Computed values

crystal, space group, theory, remark, result
Cr3Mn2Rh, P4/mmm, r²SCAN, -, maximum magnetic moment on an individual atom 3.69 μB; volume magnetization μ_0M 0.71 T; magnitude of the spin polarization at the Fermi level 47 %
NaFeS2, P1, r²SCAN, -, maximum magnetic moment on an individual atom 3.53 μB; volume magnetization μ_0M 0.00 T
rhombohedral MnFe4, "R-3m, No. 166", r²SCAN, -, maximum magnetic moment on an individual atom 3.42 μB; volume magnetization μ_0M 2.74 T; magnitude of the spin polarization at the Fermi level 63 %; min(E_non-FM) − E_FM 42 meV per magnetic atom
cubic FeCoP, "F-43m, No. 216", r²SCAN, -, maximum magnetic moment on an individual atom 1.73 μB; volume magnetization μ_0M 0.00 T; magnitude of the spin polarization at the Fermi level 0.0 %; min(E_non-FM) − E_FM -14.2 meV per magnetic atom
monoclinic Fe2AsS3, "P21, No. 4", r²SCAN, -, maximum magnetic moment on an individual atom 0.64 μB; volume magnetization μ_0M 0.00 T; min(E_non-FM) − E_FM -7 meV per magnetic atom
thortveitite-type Mn2P2O7, -, r2SCAN+U, -, maximum magnetic moment on an individual atom 4.26 μB; volume magnetization μ_0M 0.00 T; min(E_non-FM) − E_FM -2 meV per magnetic atom
ThUSb2As2, I4/mmm, r2SCAN+rVV10, -, maximum magnetic moment on an individual atom 2.10 μB; volume magnetization μ_0M 0.00 T; magnitude of the spin polarization at the Fermi level 0.0 %; min(E_non-FM) − E_FM -87 meV per magnetic atom
orthorhombic EuNiGaAl3, "Cmcm, No. 63", r²SCAN, -, maximum magnetic moment on an individual atom 6.70 μB; volume magnetization μ_0M 0.00 T; magnitude of the spin polarization at the Fermi level 0.0 %; min(E_non-FM) − E_FM -21 meV per magnetic atom
Li2Ni3TiO6, Fmmm, r2SCAN+U, -, maximum magnetic moment on an individual atom 1.65 μB; volume magnetization μ_0M 0.00 T; min(E_non-FM) − E_FM -116 meV per magnetic atom
Rb3Mn2Br7, P63, r2SCAN+U+rVV10, the magnetic order is undecided, maximum magnetic moment on an individual atom 4.56 μB; volume magnetization μ_0M 0.00 T; min(E_non-FM) − E_FM -9 meV per magnetic atom
orthorhombic CaScMoO4, "Imma, No. 74", HSE, -, maximum magnetic moment on an individual atom 1.68 μB; volume magnetization μ_0M 0.00 T; min(E_non-FM) − E_FM -60 meV per magnetic atom
orthorhombic CuNi(CN)4, "Cmcm, No. 63", r2SCAN+rVV10, -, maximum magnetic moment on an individual atom 0.70 μB; volume magnetization μ_0M 0.00 T; min(E_non-FM) − E_FM -1 meV per magnetic atom